Simulation summary

Al18.2Si13.8Zr4.4O63.6 glass
functional: r2SCAN+rVV10
remark: a learned potential made the glass
electronic dielectric constant: 2.73
static dielectric constant ε0: 7.20

MoPt14Zn (P4/mmm, #123)
functional: r2SCAN
avg. Im ε_inter for λ from 800 to 2500 nm: 89

AgNb3O8 (P21/c)
functional: HSE06
theoretical bandgap energy: 3.24 eV

Cl6InRbZn (P312, #149), in the CsZnInCl6 lattice
functional: DD-r2SCANH
theoretical bandgap energy: 7.11 eV

CGd2N2O2 (P63/mmc, #194)
functional: r2SCAN
cell volume per atom: 14.5 Å³ per atom

F2O3Os (P21/c, #14)
functional: r2SCAN+rVV10 and r2SCAN
Fröhlich polaron constant α of conduction electrons: 5.46
electron polaron binding energy: 226 meV
Frohlich coupling strength for holes: 7.82
mean LO phonon frequency ωLO: 38 meV

monoclinic Cu2S3Si
functional: r2SCAN + spin-orbit coupling
undoped conductivity σ divided by scattering time τ at 900 K: 0.00041 ×10¹⁸ per Ω m s

Al9BaIr (P63/mmc, #194)
functional: r2SCAN
Fermi-level density of states: 0.36 per eV per atom

Co4NiS8V (R3m, #160), +3% equibiaxial strain in (0001), other strain components zero
functional: MACE-MPA-0 (machine-learned potential)
strain energy per atom: 19.60 meV per atom
average in-plane normal stress (+ tensile, − compressive): 6.538 GPa

crystalline ZrAlN2/ZrO2, interfacial oxygen 2 nm⁻²
functional: r2SCAN
remark: a learned potential made the glass
vacuum work function of the separated metal slab: 4.563 eV
unrelaxed work of separation: 4.279 J m⁻²

AgScZn4 (P6/mmm, #191)
functional: r2SCAN
bulk modulus K: 91 GPa

SrCaMgSbAs (Cmc21)
functional: r2SCAN+rVV10
bulk modulus K: 43 GPa

As4Mg (P21/c, #14)
functional: r2SCAN
electron band mass: 0.36 m₀

InN2Sc4Si (P-6m2, #187)
functional: r2SCAN
Im ε_inter at ħω = 3 eV: 11
Im ε_inter at ħω = 5 eV: 8.2

luzonite AlAs4Ga3
functional: r2SCAN
average volume of gallium atoms by Bader partitioning: 16.6 Å^3
average volume of aluminum atoms by Bader partitioning: 7.4 Å^3
average volume of arsenic atoms by Bader partitioning: 31.3 Å^3

PbBi2Nb2O9 (Cmc21)
functional: r2SCAN
r.m.s. amplitude of vibration of niobium parallel to the a axis at 298 K: 0.081 Å
root-mean-square displacement of niobium atoms along b at 298 K: 0.063 Å
r.m.s. amplitude of thermal vibration of Nb along the c-axis at T = 298 K: 0.063 Å
r.m.s. amplitude of vibration of oxygen parallel to the a axis at 298 K: 0.102 Å
root-mean-square displacement of oxygen atoms along b at 298 K: 0.101 Å
r.m.s. amplitude of thermal vibration of O along the c-axis at T = 298 K: 0.095 Å